r²SCAN+rVV10 run on LuFeBr [P-3m1] finished: local magnetic moment on Lu = -0.15 Bohr magnetons, local magnetic moment on Fe = 1.61 Bohr magnetons
r²SCAN+U run on NiCaNa₂F₆ [P2₁/c] finished: local magnetic moment on Ni = 1.75 Bohr magnetons
r²SCAN+rVV10 run on UCa₂K₃S₆ [C2/m] finished: local magnetic moment on U = 1.20 Bohr magnetons
r²SCAN+rVV10 run on Sc₂EuTe₄ [P2/m] finished: local magnetic moment on Eu = 6.84 Bohr magnetons